Calculated properties

| Crystal | Space group | Method | Remark | Result |
|---|---|---|---|---|
| Co7Ge | Pmm2 | r2SCAN meta-GGA | - | magnetic moment per formula unit 11.97 μB |
| KNaSbAsF10 | P1 | r2SCAN+rVV10 | - | magnetic moment 0.00 μB per formula unit |
| orthorhombic TaCoB2 | #63 | r2SCAN meta-GGA | - | magnetic moment 0.00 μB/formula unit |
| Sr8ZnIn14GeSe16S16 | Pm | HSEsol | - | total spin moment per formula unit 0.00 μB |
| rhombohedral Li4SrAs2 | #166 | r2SCAN+rVV10 | - | magnetic moment per formula unit 0.00 μB |
| monoclinic CaBi2 | #12 | r2SCAN+rVV10 | - | total spin moment per formula unit 0.00 μB |
| Cs2Cd2InAlTe6 | C2 | HSE06 hybrid DFT | - | total magnetic moment per formula unit 0.00 μB |
| orthorhombic ZnSn2Sb2 | #16 | r2SCAN+rVV10 | - | total magnetic moment per formula unit 0.00 μB |
| monoclinic CuFeBr2I2 | #5 | r2SCAN meta-GGA | - | magnetic moment 0.00 μB/formula unit |
| monoclinic Ge2ICl3 | #11 | r2SCAN+rVV10 | - | magnetic moment 0.00 μB per formula unit |
| cubic W6CoIr | #200 | DFT (PBE) | another spin order may be lower | net magnetic moment per formula unit 1.05 μB |
| orthorhombic gadolinium sesquioxide | #70 | DFT (PBE) | - | magnetic moment per formula unit 0.00 μB |